DFT results

QSGW with the vertex predicts that B2AsP (space group Cmmm) has a fundamental gap from vertex-corrected quasiparticle self-consistent GW of 1.50 eV and a vertex-corrected QSGW direct band gap of 2.16 eV.